Simulation summary

Ru1 Si1 Tb1 (Pnma)
functional: r²SCAN
unit cell volume: 214.4 Å³
number of atoms in the cell: 12

Ag1 In1 Sc2 (Pmmm)
functional: MS2
unit cell volume: 83.76 Å³
number of atoms in the cell: 4

Fe1 Li1 O6 Sm2 (R-3)
functional: r²SCAN+U
unit cell volume (hexagonal axes): 320.4 Å³
number of atoms in the cell: 30

LaRhAs (I41md)
functional: HSE
unit cell volume: 261.1 Å³
number of atoms in the cell: 12
volume per atom: 21.76 Å³

Al3InPAs3 (Amm2)
functional: PW91
unit cell volume (16 atoms): 385.7 Å³

Ni3AuCu2Bi2 (Amm2)
functional: r²SCAN
unit cell volume: 253.8 Å³
number of formula units Z: 2

potassium metatantalate (KTaO3) (Pm-3m)
functional: mBEEF
unit cell volume (Z = 1): 63.62 Å³

Re1 S4 Tl1 (I4_1/amd)
functional: GGA-PBE
unit cell volume (Z = 4): 756.8 Å³

Pt2AuCu2 (C2/m)
functional: EAM (force field)
unit cell volume (10 atoms): 137.1 Å³

Ba1 Hg1 Si1 (P6_3/mmc)
functional: GGA-PBEsol
unit cell volume: 170.1 Å³
number of formula units Z: 2

Hf2 N5 Ru3 (I4/mmm)
functional: SevenNet-0 (machine-learned potential)
unit cell volume: 214.8 Å³
number of formula units Z: 2

hcp Ir (P63/mmc)
functional: GFN1-xTB (tight binding)
unit cell volume (2 atoms): 30.87 Å³

K1 Nb1 Te2 (P6_3/mmc)
functional: r²SCANh
unit cell volume (8 atoms): 224.8 Å³

F1 Ge1 Sr1 (R-3m)
functional: r²SCAN
unit cell volume (hexagonal axes): 375.1 Å³
number of formula units Z: 6

WC (P63/mmc)
functional: HSE
unit cell volume (4 atoms): 41.44 Å³

Sb1 Zr3 (Pm-3n)
functional: r²SCAN
unit cell volume (8 atoms): 176.9 Å³
volume per atom: 22.11 Å³

rock-salt CaS (Fm-3m)
functional: HSE
unit cell volume: 184.8 Å³
number of formula units Z: 4

cobalt monosilicide (CoSi) (Pnma)
functional: MACE-MPA-0 (machine-learned potential)
unit cell volume (8 atoms): 92.66 Å³

Co1 F6 W1 (R-3)
functional: GGA-PBEsol
unit cell volume (hexagonal axes, Z = 3): 328.1 Å³

alpha-molybdenum diboride (P6/mmm)
functional: GGA-PBEsol
unit cell volume: 25.92 Å³
number of formula units Z: 1

Mg1 N2 Ti1 (Pnma)
functional: GGA-PBE
unit cell volume: 186.4 Å³
number of formula units Z: 4

Hg1 O6 Pb1 Ti2 (P4_2/nmc)
functional: r²SCAN+rVV10
unit cell volume: 466.8 Å³
number of atoms in the cell: 40
volume per atom: 11.67 Å³

Ga5 N3 Sb2 (R3m)
functional: HSE
unit cell volume (hexagonal axes): 510.7 Å³
number of atoms in the cell: 30

Pb1 Se2 Sr1 (P4/mmm)
functional: LAK
unit cell volume (Z = 1): 125.9 Å³